Formula, Space group, System, Functional, Remark, Result
Sr2Ir3AgGa4, P-4m2, "neutral O interstitial, 30-atom cell, from the pure elements", MACE-MPA-0 (machine-learned potential), -, formation enthalpy -1.91 eV
Ca2Pt2Ge3, Cmcm, -, r²SCAN, -, ρ × λ (worst axis) 42.1 ×10⁻¹⁶ Ω m²
CoTe6O13, P-1, at 300 K, r2SCAN+U, -, a-axis lattice thermal conductivity 1.6 W/(m·K); lattice thermal conductivity along the b axis 1.6 W/(m·K); lattice thermal conductivity along the c axis 1.5 W/(m·K)
LaBiSe, I4/mmm, -, r2SCAN+rVV10, -, volume-specific absorption cross-section σ_abs/V of a small sphere in H₂O (400–700 nm) 21 μm²/μm³; volume-specific absorption cross-section σ_abs/V of a small sphere in H₂O (700–1350 nm) 8.0 μm²/μm³
Ca2MgCu2, Immm, -, r²SCAN, -, L* (CIELAB colour) 90; a* coordinate in CIELAB color space -4; CIELAB yellow-blue coordinate b* 10; C* value in CIELAB color space 11
CuHg2BSe4, I-4, -, HSE, -, calculated energy gap 0.76 eV
Ag3Bi3SnSe8, R-3m, conduction-band electrons, r2SCAN with spin–orbit coupling, "The undoped crystal's own electrons and holes change the coefficient by 10 μV/K or more up to 10¹⁹ per cm³ at 300 K, up to 10²⁰ at 600 K and up to 10²⁰ at 900 K, and the second set's often at heavier doping and lower temperature too. Those values, of which some even have their sign reversed, hang on the gap, and on giving electrons and holes the same relaxation time. r2SCAN usually makes a gap too narrow. HSE06 gives these bands a gap of 0.45 eV", thermoelectric power at 300 K and a carrier density of 1e+18 cm⁻³ 81 μV K⁻¹; thermoelectric power at 300 K and a carrier density of 1e+19 cm⁻³ -143 μV K⁻¹; thermoelectric power at 300 K and a carrier density of 1e+20 cm⁻³ -70 μV K⁻¹; thermoelectric power at 300 K and a carrier density of 1e+21 cm⁻³ -28 μV K⁻¹
BaP8, P-1, -, r²SCAN, -, electron effective mass 0.70 m_0